Calculated properties

| Compound | Symmetry | Functional | Magnetic moment per formula unit [μB] |
|---|---|---|---|
| NbMoN2 | P63/mmc | r²SCAN | 0.00 |